Computed values

## KTcH2Br8 in P-1, #2
r2SCAN+rVV10 results
intralayer electron effective mass: 2.2 m_e
conduction-band density-of-states effective mass: 5.4 m_e
Nc at 300 K: 3.1e+20 cm^-3
spacing of the two lowest conduction bands in the spin channel of the CBM: 0.94 eV
hole effective mass mh*: 7.5 m_e
hole mass mh along the layers: 6.6 m_e

## Cs2Hf(BO3)2 in R-3m, #166
r2SCAN+rVV10 shifted to the HSE06 gap results
ordinary-ray index of refraction at a wavelength of 589 nm: 1.80
refractive index nc at 589 nm: 1.72

## Cu3GeSe2S2 in C2, #5
r2SCAN results
density of states at the Fermi level: 0.56 per eV per atom

## InAl5Sb6 in P3m1, #156, on the lattice of InGa5Sb6
PBEsol results
minimum optical phonon frequency ω_min at the Γ point (imaginary modes negative): 26.28 cm⁻¹